{"formula": "rhombohedral palladium monotelluride", "sg": "R3m", "xc": "r2SCAN", "total magnetic moment [μB/formula unit]": 0.00}
{"formula": "hexagonal BeLiSb", "sg": "P63mc", "xc": "r2SCAN", "total magnetic moment [μB/formula unit]": 0.00}
{"formula": "FeNiSi", "sg": "Pnma", "xc": "PBE", "remark": "other calculations of this phase find no net moment", "total magnetic moment [μB/formula unit]": 1.77}
{"formula": "cubic Li3S4V", "sg": "P-43m", "xc": "r2SCAN", "total magnetic moment [μB/formula unit]": 0.00}
{"formula": "ZrMoBC", "sg": "Cmcm", "xc": "r2SCAN", "total magnetic moment [μB/formula unit]": 0.00}
{"formula": "trigonal CuIrNi", "sg": "P3m1", "xc": "LDA", "total magnetic moment [μB/formula unit]": 0.27}
{"formula": "KCuCdSe2", "sg": "I-4m2", "xc": "r2SCAN", "total magnetic moment [μB/formula unit]": 0.00}
{"formula": "orthorhombic AgCa2InSe4", "sg": "Cmmm", "xc": "r²SCAN+rVV10", "total magnetic moment [μB/formula unit]": 0.00}
{"formula": "Sr2NbMoO6", "sg": "C2", "xc": "r2SCAN", "total magnetic moment [μB/formula unit]": 0.00}
{"formula": "monoclinic BaNiO4Sr2", "sg": "C2/c", "xc": "SOGGA", "remark": "another spin order may be lower", "total magnetic moment [μB/formula unit]": 2.0}
{"formula": "Zr2TcOs", "sg": "Fm-3m", "xc": "r2SCAN", "total magnetic moment [μB/formula unit]": 0.00}
{"formula": "tetragonal As2CaRu2", "sg": "I4/mmm", "xc": "r2SCAN", "total magnetic moment [μB/formula unit]": 0.00}
{"formula": "tetragonal AsCeORu", "sg": "P4/nmm", "xc": "HSE06", "total magnetic moment [μB/formula unit]": 0.97}
{"formula": "monoclinic As2MoNbS4", "sg": "P21/m", "xc": "r2SCAN", "remark": "the magnetic order is undecided", "total magnetic moment [μB/formula unit]": 0.00}
{"formula": "RbYVBr6", "sg": "P-31c", "xc": "r²SCAN+U+rVV10", "total magnetic moment [μB/formula unit]": 3.00}
{"formula": "Nb2W5Co6", "sg": "R3m", "xc": "r2SCAN", "total magnetic moment [μB/formula unit]": 0.00}
{"formula": "tetragonal zinc selenocyanate", "sg": "I-4", "xc": "r2SCAN", "total magnetic moment [μB/formula unit]": 0.00}
{"formula": "rhombohedral AsEuISr", "sg": "R3m", "xc": "r2SCAN", "remark": "another spin order may be lower", "total magnetic moment [μB/formula unit]": 7.0}
{"formula": "CrBiO3", "sg": "Pm-3m", "xc": "PBEsol+SOC", "total magnetic moment [μB/formula unit]": 0.00}
{"formula": "LaIr2BeSi", "sg": "P4/nmm", "xc": "PBE", "total magnetic moment [μB/formula unit]": 0.00}
{"formula": "orthorhombic F6NbZn", "sg": "Pnma", "xc": "r2SCAN", "remark": "the magnetic order is undecided", "total magnetic moment [μB/formula unit]": 0.00}
{"formula": "Na2MnS2", "sg": "Ibam", "xc": "PBEsol", "remark": "not the ground state", "total magnetic moment [μB/formula unit]": 5.0}
{"formula": "orthorhombic Cs3H7W", "sg": "Fmm2", "xc": "r2SCAN", "total magnetic moment [μB/formula unit]": 0.00}
{"formula": "triclinic Br8Fe2K3", "sg": "P-1", "xc": "r²SCAN+U+rVV10", "total magnetic moment [μB/formula unit]": 0.00}
{"formula": "cubic GeN4V2", "sg": "Fd-3m", "xc": "PBEsol", "remark": "the magnetic order is undecided", "total magnetic moment [μB/formula unit]": 0.64}
{"formula": "tetragonal Er2InNi2", "sg": "P4/mbm", "xc": "r2SCAN", "remark": "4f moments left out", "total magnetic moment [μB/formula unit]": 0.00}
{"formula": "Y5Ni6", "sg": "Cmmm", "xc": "r2SCAN", "total magnetic moment [μB/formula unit]": 0.00}
{"formula": "cubic Ba3In4Pt4", "sg": "I-43m", "xc": "r2SCAN", "total magnetic moment [μB/formula unit]": 0.00}
{"formula": "KGe3As3", "sg": "Pnma", "xc": "r²SCAN+rVV10", "total magnetic moment [μB/formula unit]": 0.00}
{"formula": "orthorhombic Co5IrMo2", "sg": "Amm2", "xc": "r2SCAN", "remark": "other calculations of this phase find no net moment", "total magnetic moment [μB/formula unit]": 3.80}
{"formula": "triclinic O8PaTi2U", "sg": "P1", "xc": "r²SCAN+U", "total magnetic moment [μB/formula unit]": 0.00}
{"formula": "monoclinic As2AuCuNa4", "sg": "C2/m", "xc": "r²SCAN+rVV10", "total magnetic moment [μB/formula unit]": 0.00}